{"compound": "CoNi₂Al₂", "space_group": "R3̄m", "method": "r2SCAN", "unit cell volume (hexagonal axes) [Å³]": 177.5, "number of atoms in the cell": 15}
{"compound": "γ-silicon nitride", "space_group": "Fd3̄m", "method": "LAK", "unit cell volume (56 atoms) [Å³]": 463.8}
{"compound": "In2Sn", "space_group": "P63/mmc", "method": "r2SCAN", "unit cell volume [Å³]": 161.5, "number of formula units Z": 2}
{"compound": "InGa3P3Sb", "space_group": "R3m", "method": "HSE06", "unit cell volume (hexagonal axes) [Å³]": 569.9, "number of formula units Z": 3, "volume per atom [Å³]": 23.75}
{"compound": "Ag2HgSiSeTe3", "space_group": "Cm", "method": "r2SCAN", "unit cell volume [Å³]": 481.5, "number of formula units Z": 2}
{"compound": "Au2CuGa", "space_group": "P4/mmm", "method": "mBEEF", "unit cell volume (4 atoms) [Å³]": 60.22, "volume per atom [Å³]": 15.06}
{"compound": "Ta₂WGe₃Si₃", "space_group": "C2", "method": "PBEsol", "unit cell volume (Z = 2) [Å³]": 265.2}
{"compound": "KSrNb₂O₆", "space_group": "P4/mmm", "method": "PBE", "unit cell volume [Å³]": 132.1, "number of atoms in the cell": 10}
{"compound": "Mg₂Cd₃Co₃O₈", "space_group": "Pm", "method": "PBEsol", "remark": "not the ground state", "unit cell volume [Å³]": 207.9, "number of atoms in the cell": 16, "volume per atom [Å³]": 12.99}
{"compound": "SnSiSe₄", "space_group": "C2", "method": "MACE-MPA-0 (machine-learned potential)", "unit cell volume [Å³]": 796.4, "number of atoms in the cell": 24}
{"compound": "La₅C₂I₉", "space_group": "P1̄", "method": "r2SCAN+rVV10", "unit cell volume [Å³]": 1139, "number of formula units Z": 2}
{"compound": "BeHgMnTe₃", "space_group": "Imm2", "method": "GAM", "remark": "not the ground state", "unit cell volume [Å³]": 384.7, "number of atoms in the cell": 12}
{"compound": "Cs₂CdS₂", "space_group": "Ibam", "method": "r2SCAN", "unit cell volume [Å³]": 706.6, "number of formula units Z": 4}
{"compound": "PtIn₃", "space_group": "Cmcm", "method": "r2SCAN", "unit cell volume [Å³]": 345.0, "number of atoms in the cell": 16}
{"compound": "TiNbRh₆Pb₄", "space_group": "Cmmm", "method": "r2SCAN", "unit cell volume [Å³]": 422.8, "number of formula units Z": 2}
{"compound": "columbite iron(II) niobate", "method": "r2SCAN+U", "unit cell volume (Z = 4) [Å³]": 415.8}
{"compound": "indium(III) selenide (In₂Se₃)", "space_group": "I4₁md", "method": "r2SCAN+rVV10", "unit cell volume [Å³]": 664.0, "number of formula units Z": 4}
{"compound": "bismuth-I", "method": "PBE", "unit cell volume (hexagonal axes, 6 atoms) [Å³]": 220.9}
{"compound": "AgCo4MnTe5Se3", "space_group": "Cm", "method": "PBEsol", "unit cell volume [Å³]": 576.1, "number of atoms in the cell": 28}
{"compound": "Rb₂Nd₂US₆", "space_group": "C2/m", "method": "r2SCAN+rVV10", "unit cell volume [Å³]": 683.3, "number of formula units Z": 2}
{"compound": "LaReO₄F₂", "space_group": "P2₁/c", "method": "r2SCAN+rVV10", "unit cell volume [Å³]": 438.1, "number of atoms in the cell": 32, "volume per atom [Å³]": 13.69}
{"compound": "Ruddlesden-Popper strontium orthotitanate", "method": "revPBE", "unit cell volume [Å³]": 198.8, "number of formula units Z": 2}
{"compound": "Be₈HfTa₃", "space_group": "Fmmm", "method": "r2SCAN", "unit cell volume [Å³]": 563.2, "number of formula units Z": 4}
{"compound": "AlInN₂", "space_group": "Pmn2₁", "method": "MS-B86bl", "unit cell volume (8 atoms) [Å³]": 103.8}
{"compound": "MnAlCl₆", "space_group": "C2/m", "method": "rev-vdW-DF2", "unit cell volume (Z = 4) [Å³]": 714.2, "volume per atom [Å³]": 22.32}
{"compound": "magnesium silicide (Mg₂Si)", "space_group": "Fm3̄m", "method": "PBE+D3", "unit cell volume (Z = 4) [Å³]": 248.0}
{"compound": "CaMg₂Au₂", "space_group": "I4/mmm", "method": "r2SCAN", "unit cell volume [Å³]": 221.8, "number of atoms in the cell": 10, "volume per atom [Å³]": 22.18}
{"compound": "rutile tungsten dioxide", "space_group": "P4₂/mnm", "method": "PBE", "unit cell volume (6 atoms) [Å³]": 67.47}
{"compound": "Sb2P3N7", "space_group": "C2/c", "method": "r2SCAN", "unit cell volume (Z = 4) [Å³]": 568.8}
{"compound": "Mo2SeTe3", "space_group": "P2/m", "method": "r2SCAN+rVV10", "unit cell volume [Å³]": 293.3, "number of formula units Z": 2}
{"compound": "ScSb", "space_group": "Pm-3m", "method": "HSE06", "unit cell volume [Å³]": 47.24, "number of atoms in the cell": 2}
{"compound": "MoRhCo₂", "space_group": "P3m1", "method": "SevenNet-l3i5 (machine-learned potential)", "unit cell volume (4 atoms) [Å³]": 52.43}